Calculated properties

formula  space group  system  method  net moment change per monovacancy (ΔM_vac) [μ_B]
AgHg2AlSe4  I-4  V_Hg⁰  r²SCAN+rVV10  0.00